## (111)-oriented Bi$_{3}$Tl$_{3}$Ca$_{2}$ surface (#47)
r2SCAN+rVV10 results
surface energy σ: 0.56 J/m2

## (100)-oriented cubic Laves phase Ru$_{2}$Th surface, alternative termination
PBE results
surface energy σ: 1.91 J/m2

## Ga2BAs3 (P3m1), (11-20) surface, 7.7 Å film
PBE results
surface energy σ: 0.39 J/m2

## (11$\bar{2}$0)-oriented B$_{2}$NP surface (#156), 7.2 Å thick layer
MACE-MPA-0 (machine-learned potential) results
surface energy σ: 0.38 J/m2

## AlN (F-43m), (110) surface, 4.6 Å film
MACE-MPA-0 (machine-learned potential) results
surface energy σ: 2.28 J/m2

## (0001)-oriented InRh$_{3}$Ba$_{2}$ surface (#166)
r2SCAN results
surface energy σ: 0.93 J/m2

## (101)-oriented InAcSi surface (#74)
r2SCAN results
surface energy σ: 0.78 J/m2

## (010)-oriented γ-Y$_{2}$Si$_{2}$O$_{7}$ surface (#14), 5.4 Å thick layer
PBEsol results
surface energy σ: 1.14 J/m2